rhombohedral Bi (01-12)/orthorhombic P$_{2}$O$_{5}$ (100) junction
functional: r²SCAN+rVV10
smallest cross-interface atomic separation: 3.09 Å
interface dipole Δ: 0.0141 eV

Pm-3m TaIr3(100) on P-3m1 La2O3(0001)
functional: r²SCAN+rVV10
smallest cross-interface atomic separation: 1.93 Å
interface dipole Δ: 2.18 eV

P63/mmc Co(0001) on Cmce P(010)
functional: r²SCAN+rVV10
smallest cross-interface atomic separation: 2.20 Å
interface dipole Δ: 0.38 eV

L12 VIr$_{3}$ (100)/orthorhombic Bi$_{2}$TeO$_{6}$ (010) junction
functional: r²SCAN+rVV10
smallest cross-interface atomic separation: 1.77 Å
interface dipole Δ: -0.156 eV